First-principles data

LaCoSiP (space group P4/nmm) | r²SCAN | cell volume (8 atoms) 151.8 Å³ | volume per atom 18.97 Å³
MgRuO3 (space group #182) | MACE-MPA-0 (machine-learned potential) | volume of the unit cell (10 atoms) 113.7 Å³
B2 VRu | GGA-PBEsol | conventional cell volume 26.21 Å³ | number of formula units Z 1
LuBi3O6 (space group #14) | r²SCAN | unit-cell volume (20 atoms) 306.6 Å³
NbSe2 (space group #12) | rev-vdW-DF2 | unit cell volume 132.3 Å³ | number of atoms in the cell 6 | volume per atom 22.05 Å³
AlIn3P4 (space group #215) | GGA-PBEsol | volume of the unit cell 192.1 Å³ | number of formula units Z 1
Na6Ni3MnSb2O12 (space group #3) | r2SCAN+U | cell volume V (24 atoms) 265.0 Å³
CmIrAl (space group #62) | r²SCAN | unit cell volume 235.2 Å³ | number of atoms in the cell 12
Ta3NbAsBi3 (space group #8) | GGA-PBEsol | unit-cell volume 336.5 Å³ | number of atoms in the cell 16
In4NP3 (space group #25) | PET-OMat-S (machine-learned potential) | cell volume V 187.7 Å³ | number of atoms in the cell 8 | volume per atom 23.46 Å³
In2Al5As4P3 (space group R3m) | GGA-PBEsol | unit-cell volume (hexagonal axes) 975.9 Å³ | number of atoms in the cell 42
Sc4N3 (space group #221) | LAK | cell volume V (Z = 1) 93.78 Å³ | volume per atom 13.40 Å³
YAl2Ge2 (space group P-3m1) | GGA-PBE | volume of the conventional unit cell 105.2 Å³ | number of formula units Z 1 | volume per atom 21.03 Å³
YGe3 (space group #63) | GGA-PBEsol | volume of the conventional unit cell (Z = 4) 320.1 Å³ | volume per atom 20.00 Å³
LaThPSe3 (space group #7) | r2SCAN+rVV10 | unit cell volume (Z = 2) 298.0 Å³
CaNiSnN2 (space group #160) | r²SCAN | volume of the unit cell (hexagonal axes, Z = 3) 216.0 Å³